Computed values

Crystal & Space group & Theory & Remark & Result \\
\hline
Pd$_{3}$IrGeSi$_{3}$ & No. 6 & PBEsol & - & volume of the unit cell (8 atoms) 118.0 Å³ \\
Cu & Im-3m & EAM (force field) & - & volume of the unit cell (2 atoms) 23.64 Å³; volume per atom 11.82 Å³ \\
CdCa$_{2}$O$_{3}$ & No. 71 & r2SCAN & - & volume of the unit cell (12 atoms) 171.9 Å³ \\
InCu$_{2}$La & No. 225 & r2SCAN & - & volume of the unit cell 321.6 Å³; number of atoms in the cell 16 \\
SrPb3S4 & Pm-3m & r2SCAN+rVV10 & - & volume of the unit cell 211.6 Å³; number of atoms in the cell 8 \\
TlAu3NI & P3m1 & PBEsol & - & volume of the unit cell (Z = 1) 158.2 Å³ \\
Li$_{3}$F$_{2}$ & No. 164 & PBE & - & volume of the unit cell (Z = 1) 53.45 Å³ \\
wurtzite AlSb & P63mc & PBE & - & volume of the unit cell 121.0 Å³; number of atoms in the cell 4; volume per atom 30.25 Å³ \\
IrY$_{2}$La & No. 62 & r2SCAN & - & volume of the unit cell 460.0 Å³; number of formula units Z 4 \\
ScGe$_{2}$TaO$_{6}$ & No. 225 & PBEsol & - & volume of the unit cell (40 atoms) 506.3 Å³ \\
PtFrH & No. 63 & PET-MAD-S 1.6 (machine-learned potential) & - & volume of the unit cell (Z = 4) 329.2 Å³; volume per atom 27.44 Å³ \\
GaPtLi$_{2}$ & No. 216 & LDA & - & volume of the unit cell 209.8 Å³; number of formula units Z 4 \\
Nb$_{3}$Ta$_{2}$TiN$_{6}$ & No. 156 & r2SCAN & - & volume of the unit cell 128.1 Å³; number of atoms in the cell 12; volume per atom 10.67 Å³ \\
RbNa2Ag3P2 & R-3m & PBEsol+D3 & - & volume of the unit cell (hexagonal axes, 24 atoms) 540.2 Å³ \\
TlAgTe & No. 62 & r2SCAN+rVV10 & - & volume of the unit cell (Z = 4) 332.4 Å³ \\
Sb$_{2}$S$_{2}$Se & No. 71 & MS-B86bl & - & volume of the unit cell (10 atoms) 276.0 Å³ \\
Pb$_{2}$AlCo$_{2}$ & No. 164 & SevenNet-l3i5 (machine-learned potential) & - & volume of the unit cell (Z = 1) 96.88 Å³; volume per atom 19.38 Å³ \\
MgCd4Te5 & I-4m2 & r2SCAN+rVV10 & - & volume of the unit cell 687.8 Å³; number of formula units Z 2 \\
TaO$_{2}$F & No. 63 & r2SCAN+rVV10 & - & volume of the unit cell (Z = 4) 199.2 Å³ \\
Zn$_{2}$CdCaS$_{4}$ & No. 38 & r2SCAN & - & volume of the unit cell (Z = 2) 376.4 Å³; volume per atom 23.52 Å³ \\
Ni$_{3}$Ru$_{3}$MoNb$_{2}$W$_{3}$ & No. 2 & PBEsol & - & volume of the unit cell 167.4 Å³; number of formula units Z 1 \\
PdNi & No. 129 & r2SCAN & - & volume of the unit cell 51.36 Å³; number of formula units Z 2 \\
ZnAg$_{5}$ & No. 187 & r2SCAN & - & volume of the unit cell 100.9 Å³; number of atoms in the cell 6 \\
Bi$_{2}$CaTe$_{4}$ & No. 166 & r2SCAN+rVV10 & - & volume of the unit cell (hexagonal axes, 21 atoms) 723.2 Å³ \\
Sn$_{2}$CdMgP$_{4}$ & No. 82 & r2SCAN+rVV10 & - & volume of the unit cell (16 atoms) 400.0 Å³ \\
Ir$_{5}$Sc$_{2}$Si$_{2}$B & No. 127 & r2SCAN & - & volume of the unit cell 286.8 Å³; number of formula units Z 2 \\
Hg$_{4}$CdSe$_{4}$Te & No. 119 & Stillinger-Weber (force field) & - & volume of the unit cell 582.0 Å³; number of formula units Z 2 \\
LiNa$_{2}$Sb & No. 216 & PBEsol & - & volume of the unit cell (16 atoms) 364.5 Å³ \\
In$_{2}$Al$_{3}$LiS$_{4}$Se$_{4}$ & No. 81 & HSE06 & - & volume of the unit cell (14 atoms) 343.2 Å³ \\
AlCu$_{6}$Ti & No. 25 & EAM (force field) & doubtful: it relaxed to a cell whose proportions differ from the given one's by over 8% & volume of the unit cell (8 atoms) 107.4 Å³ \\
Ta$_{4}$Ti$_{4}$SiGe$_{3}$ & No. 38 & PBEsol & - & volume of the unit cell 397.6 Å³; number of formula units Z 2 \\
Zn$_{2}$PCl & No. 156 & PBE+D3(BJ) & - & volume of the unit cell (Z = 1) 88.72 Å³; volume per atom 22.18 Å³ \\